[HSE12s] Y5RuAg4 (#123): density of states within about 0.2 eV of the Fermi energy = 0.521 states/eV per atom
[r2SCAN+rVV10] AuCoSe2 (#194), at the lattice parameters of AuCoS2: density of states within about 0.2 eV of the Fermi energy = 0.183 states/eV per atom
[r2SCAN+SOC] SrYMg4Pt2 (Amm2), +2% uniaxial strain along [100], other dimensions held: density of states within about 0.2 eV of the Fermi energy = 0.529 states/eV per atom
[r2SCAN] BaPd2Zn5 (#71): density of states within about 0.2 eV of the Fermi energy = 0.431 states/eV per atom
[PBEsol] ZnRhTe (#216): density of states within about 0.2 eV of the Fermi energy = 0.469 states/eV per atom, average Fermi velocity = 6.350 10⁵ m/s, VRH shear modulus G = 21.62 GPa, E_VRH = 61.23 GPa, C11 = 147.1 GPa, C12 = 108.4 GPa
[r2SCAN] Sr2IrAuC (#123): density of states within about 0.2 eV of the Fermi energy = 0.325 states/eV per atom, ħω_p (directional average) = 4.405 eV, ab-plane unscreened plasma frequency = 2.257 eV, Drude plasma energy ħω_p along the c axis = 6.929 eV, direction-averaged ρλ = 19.73 10⁻¹⁶ Ω m², in-plane ρλ product = 65.06 10⁻¹⁶ Ω m²
[vdW-DF-cx] Rh4AuMg3 (P4/mmm): density of states within about 0.2 eV of the Fermi energy = 1.029 states/eV per atom
[PBEsol] Sn6Si3C (#160): density of states within about 0.2 eV of the Fermi energy = 0.124 states/eV per atom